{"compound": "Hf4Pt3Pd", "space_group": "Pm", "method": "SevenNet-0 (machine-learned potential)", "arithmetic mean of the Voigt and Reuss shear moduli [GPa]": 23.70, "Young's modulus (Voigt–Reuss–Hill average) [GPa]": 67.71, "polycrystalline Poisson's ratio ν (Hill average)": 0.428, "polycrystalline longitudinal sound velocity [km/s]": 3.486, "transverse acoustic velocity vT in polycrystalline form [km/s]": 1.233, "elastic-constant Debye temperature TD [K]": 157.1}